At the DFT-r2SCAN level, Ba2ZnTeO6 (space group Fm-3m, #225) shows a unit cell volume (40 atoms) of 540.9 Å³ and a volume per atom of 13.52 Å³.

At the DFT-r2SCAN level, Na2TeF6 (space group P-31m) shows a unit cell volume (Z = 1) of 129.3 Å³ and a volume per atom of 14.36 Å³.

According to DFT-r2SCAN, In3As2 (space group P-3m1, #164) has a unit cell volume (Z = 1) of 133.2 Å³.

At the DFT-PBEsol level, Sr4Ga2Al (space group R-3m, #166) shows a unit cell volume (hexagonal axes, Z = 3) of 680.1 Å³.

According to DFT-r2SCAN, Ba4ZnRuO8 (space group C2/m) has a unit cell volume of 435.4 Å³ and a number of formula units Z of 2.

At the DFT-PBEsol level, Ga2Te5 (space group I4/m, #87) shows a unit cell volume (14 atoms) of 422.3 Å³.

According to r2SCANh, TiTa2O4N2 (space group P-1, #2) has a unit cell volume (Z = 4) of 370.1 Å³.

At the DFT-PBEsol level, CdHgZr2S6 (space group R32) shows a unit cell volume (hexagonal axes) of 661.8 Å³ and a number of atoms in the cell of 30.